Simulation summary

Formula & Space group & Method & Result \\
\hline
Ta2Pd & Fmmm & r²SCAN & volume of the unit cell 200.9 Å³; number of atoms in the cell 12; volume per atom 16.74 Å³ \\
CuGaO2 & I-4m2 & r2SCAN+U & volume of the unit cell 108.2 Å³; number of atoms in the cell 8 \\
PdCu4In & Cmmm & HSE & volume of the unit cell 168.8 Å³; number of atoms in the cell 12; volume per atom 14.07 Å³ \\
Al₂NiCo & P4/mmm & r²SCAN & volume of the unit cell (Z = 1) 45.93 Å³ \\
SnGeSTe & Pmc2₁ & rev-vdW-DF2 & volume of the unit cell (8 atoms) 217.0 Å³; volume per atom 27.12 Å³ \\
NiIrTiSc & F4̄3m & GGA-PBEsol & volume of the unit cell (Z = 4) 237.3 Å³; volume per atom 14.83 Å³ \\
CuI & Cmcm & GGA-PBEsol & volume of the unit cell (8 atoms) 184.7 Å³ \\
Li2SiF6 & Immm & r2SCAN+rVV10 & volume of the unit cell 230.9 Å³; number of formula units Z 2 \\
Ni5Zn4Al & P4/mmm & r²SCAN & volume of the unit cell (10 atoms) 116.1 Å³; volume per atom 11.61 Å³ \\
Ca₂SeCl₂ & P3̄m1 & r2SCAN+rVV10 & volume of the unit cell (Z = 1) 132.8 Å³ \\
ZrSr₂O₄ & Pbam & GGA-PBEsol & volume of the unit cell 205.4 Å³; number of formula units Z 2; volume per atom 14.67 Å³ \\
MgSrTe₂ & P2/m & r2SCAN+rVV10 & volume of the unit cell (Z = 2) 282.9 Å³; volume per atom 35.36 Å³ \\